Calculated properties

Crystal, Space group, Functional, "Unit cell volume (hexagonal axes, Z = 3) [Å³]"
ZrMoGe2, R-3m, PBE, 223.9